Computed values

At the r2SCAN+rVV10 level, rhombohedral Ag3TaSe3S (space group R3m) shows a vibrational entropy S_vib at T = 50 K of 68.8 J/(mol K), a vibrational entropy S_vib at T = 100 K of 144.8 J/(mol K), a vibrational entropy S_vib at T = 200 K of 255.2 J/(mol K), a vibrational entropy S_vib at T = 298 K of 328.8 J/(mol K), a vibrational entropy S_vib at T = 600 K of 464.8 J/(mol K) and a vibrational entropy S_vib at T = 1000 K of 565.6 J/(mol K).
According to r²SCAN, tetragonal Y3Si6N11 (space group P4bm) has a vibrational entropy S_vib at T = 50 K of 12 J/(mol K), a vibrational entropy S_vib at T = 100 K of 54 J/(mol K), a vibrational entropy S_vib at T = 200 K of 162 J/(mol K), a vibrational entropy S_vib at T = 298 K of 268 J/(mol K), a vibrational entropy S_vib at T = 600 K of 528 J/(mol K) and a vibrational entropy S_vib at T = 1000 K of 758 J/(mol K).
According to r2SCAN+rVV10, triclinic ZnIn2Te2S2 (space group P1) has a vibrational entropy S_vib at T = 50 K of 44.8 J/(mol K), a vibrational entropy S_vib at T = 100 K of 108.5 J/(mol K), a vibrational entropy S_vib at T = 200 K of 203.7 J/(mol K), a vibrational entropy S_vib at T = 298 K of 268.1 J/(mol K), a vibrational entropy S_vib at T = 600 K of 385.7 J/(mol K) and a vibrational entropy S_vib at T = 1000 K of 474.6 J/(mol K).
According to r2SCAN+rVV10, orthorhombic YAsS3 (space group Ama2) has a vibrational entropy S_vib at T = 50 K of 22.5 J/(mol K), a vibrational entropy S_vib at T = 100 K of 58.5 J/(mol K), a vibrational entropy S_vib at T = 200 K of 119.5 J/(mol K), a vibrational entropy S_vib at T = 298 K of 163.0 J/(mol K), a vibrational entropy S_vib at T = 600 K of 246.0 J/(mol K) and a vibrational entropy S_vib at T = 1000 K of 309.0 J/(mol K).
At the r2SCAN+rVV10 level, monoclinic La4N2Se3 (space group C2/c) shows a vibrational entropy S_vib at T = 50 K of 38.7 J/(mol K), a vibrational entropy S_vib at T = 100 K of 114.3 J/(mol K), a vibrational entropy S_vib at T = 200 K of 229.5 J/(mol K), a vibrational entropy S_vib at T = 298 K of 308.7 J/(mol K), a vibrational entropy S_vib at T = 600 K of 458.1 J/(mol K) and a vibrational entropy S_vib at T = 1000 K of 570.6 J/(mol K).
At the r²SCAN level, Li3PS4 (space group Pmn21) shows a vibrational entropy S_vib at T = 50 K of 16.0 J/(mol K), a vibrational entropy S_vib at T = 100 K of 52.0 J/(mol K), a vibrational entropy S_vib at T = 200 K of 126.4 J/(mol K), a vibrational entropy S_vib at T = 298 K of 187.2 J/(mol K), a vibrational entropy S_vib at T = 600 K of 313.6 J/(mol K) and a vibrational entropy S_vib at T = 1000 K of 412.0 J/(mol K).
According to r²SCAN, cubic La2Pd2O7 (space group Fd-3m) has a vibrational entropy S_vib at T = 50 K of 15 J/(mol K), a vibrational entropy S_vib at T = 100 K of 56 J/(mol K), a vibrational entropy S_vib at T = 200 K of 145 J/(mol K), a vibrational entropy S_vib at T = 298 K of 223 J/(mol K), a vibrational entropy S_vib at T = 600 K of 392 J/(mol K) and a vibrational entropy S_vib at T = 1000 K of 526 J/(mol K).
At the r²SCAN level, BaWO4-II shows a vibrational entropy S_vib at T = 50 K of 16.8 J/(mol K), a vibrational entropy S_vib at T = 100 K of 46.8 J/(mol K), a vibrational entropy S_vib at T = 200 K of 99.6 J/(mol K), a vibrational entropy S_vib at T = 298 K of 141.6 J/(mol K), a vibrational entropy S_vib at T = 600 K of 231.0 J/(mol K) and a vibrational entropy S_vib at T = 1000 K of 303.6 J/(mol K). When BaWO4 (I41/a) is measured, the standard entropy is 154.1 J/(mol K) (298 K).